We ran CHGNet 0.3.0+D3(BJ) (machine-learned potential) on orthorhombic V<sub>2</sub>O<sub>5</sub> (space group Cmcm) and found that its unit cell volume (Z = 4) is 389.3 Å³.
When rhombohedral KMg<sub>2</sub>Cd<sub>2</sub>Sb<sub>3</sub> (space group R-3m) is calculated with DFT-LDA, the unit cell volume (hexagonal axes, 24 atoms) is 692.6 Å³ and the volume per atom is 28.86 Å³.
When rhombohedral Sn<sub>7</sub>S<sub>3</sub>Se<sub>4</sub> (space group R3m) is calculated with PBEsol0, the unit cell volume (hexagonal axes, 42 atoms) is 1054 Å³.
We ran r2SCAN meta-GGA on Ir4CuNi3 (space group Fmm2) and found that its unit cell volume is 407.4 Å³ and its number of formula units Z is 4.
We ran GGA-PBEsol on trigonal Ti<sub>3</sub>TaZn<sub>2</sub> (space group P-3m1) and found that its unit cell volume (Z = 1) is 93.65 Å³.
When monoclinic Cu<sub>4</sub>Bi<sub>2</sub>O (space group C2/m) is calculated with r²SCAN+rVV10, the unit cell volume is 453.9 Å³ and the number of atoms in the cell is 28.
When hexagonal La<sub>5</sub>Sb<sub>3</sub> (space group P6<sub>3</sub>/mcm) is calculated with r2SCAN meta-GGA, the unit cell volume (16 atoms) is 530.9 Å³.
We ran r2SCAN meta-GGA on α-Zn<sub>3</sub>(PO<sub>4</sub>)<sub>2</sub> and found that its unit cell volume (Z = 4) is 668.7 Å³ and its volume per atom is 12.86 Å³.
When tetragonal GeSb<sub>2</sub>Se<sub>2</sub>Te<sub>2</sub> (space group I-4m2) is calculated with SevenNet-0 (machine-learned potential), the unit cell volume is 410.1 Å³, the number of formula units Z is 2 and the volume per atom is 29.29 Å³.
We ran GGA-PBEsol on orthorhombic PbHg<sub>2</sub>ZnTe<sub>3</sub>S (space group Pmm2) and found that its unit cell volume (Z = 1) is 262.3 Å³ and its volume per atom is 32.79 Å³.
When orthorhombic PtGeF<sub>4</sub> (space group Pmn2<sub>1</sub>) is calculated with GGA-PBEsol (remark: doubtful), the unit cell volume (12 atoms) is 174.4 Å³ and the volume per atom is 14.53 Å³.
When trigonal Cu<sub>2</sub>NbAs<sub>2</sub> (space group P-3m1) is calculated with HSE12s, the unit cell volume (5 atoms) is 81.61 Å³.
We ran r2SCAN meta-GGA on 2H delafossite CuAlO<sub>2</sub> and found that its unit cell volume is 79.20 Å³ and its number of atoms in the cell is 8.
We ran SevenNet-l3i5 (machine-learned potential) on trigonal Ni<sub>3</sub>Ag<sub>6</sub>Sn<sub>2</sub>Bi (space group P3m1) and found that its unit cell volume (Z = 1) is 217.4 Å³ and its volume per atom is 18.11 Å³.
When rhombohedral B4C (space group R-3m) is calculated with r²SCAN+rVV10, the unit cell volume (hexagonal axes, 45 atoms) is 330.8 Å³ and the volume per atom is 7.350 Å³.
We ran MACE-MPA-0 (machine-learned potential) on hcp Sc (space group P6<sub>3</sub>/mmc) and found that its unit cell volume is 48.63 Å³ and its number of atoms in the cell is 2.